First-principles data

When ceria (CeO2) (space group Fm-3m) is calculated with SevenNet-l3i5 (machine-learned potential), the volume of the conventional unit cell is 163.2 Å³ and the number of formula units Z is 4.

We ran MACE-MPA-0 (machine-learned potential) on Ag10P2S8I3Cl (space group Cm) and found that its volume of the conventional unit cell is 1187 Å³ and its number of formula units Z is 2.

We ran DFT (PBEsol) on PdCuIn2 (space group P-6m2) and found that its volume of the conventional unit cell is 70.20 Å³, its number of atoms in the cell is 4 and its volume per atom is 17.55 Å³.

We ran mBEEF on SnPbSi4Ge6 (space group C2) and found that its volume of the conventional unit cell is 565.2 Å³ and its number of atoms in the cell is 24.

We ran PET-OMat-S (machine-learned potential) on Zr4RuNi (space group P4/mmm) and found that its volume of the conventional unit cell is 113.3 Å³ and its number of atoms in the cell is 6.

When potassium formate (space group Cmcm) is calculated with r2SCAN meta-GGA, the volume of the conventional unit cell is 273.8 Å³ and the number of formula units Z is 4.

When RbAmPo2 (space group R-3m) is calculated with r2SCAN+rVV10, the volume of the conventional unit cell (hexagonal axes, Z = 3) is 494.3 Å³.

When hexagonal palladium silicide is calculated with HISS, the volume of the conventional unit cell (9 atoms) is 124.7 Å³.

When TaNb2N3 (space group Immm) is calculated with DFT (PBE), the volume of the conventional unit cell is 130.0 Å³ and the number of formula units Z is 2.

We ran DFT (PBEsol) on Zr2VCo3 (space group P63/mmc) and found that its volume of the conventional unit cell (Z = 2) is 165.6 Å³.

We ran PET-OMat-S (machine-learned potential) on NbV2Al3 (space group C2/m) and found that its volume of the conventional unit cell is 182.5 Å³ and its number of formula units Z is 2.

When HfMoP (space group P-62m) is calculated with r2SCAN meta-GGA, the volume of the conventional unit cell is 140.5 Å³ and the number of formula units Z is 3.

When Sr3Ni2O5 (space group Cmmm) is calculated with r2SCAN meta-GGA, the volume of the conventional unit cell is 271.8 Å³, the number of atoms in the cell is 20 and the volume per atom is 13.59 Å³.

When Cu3Sn (space group I4/mmm) is calculated with SG4, the volume of the conventional unit cell is 110.6 Å³, the number of formula units Z is 2 and the volume per atom is 13.82 Å³.

When Bi2OSe2 (space group P4/nmm) is calculated with vdW-DF-cx, the volume of the conventional unit cell (Z = 2) is 244.3 Å³.

We ran r2SCAN meta-GGA on PuSi3 (space group Pm-3m) (remark: not the ground state) and found that its volume of the conventional unit cell is 65.40 Å³ and its number of atoms in the cell is 4.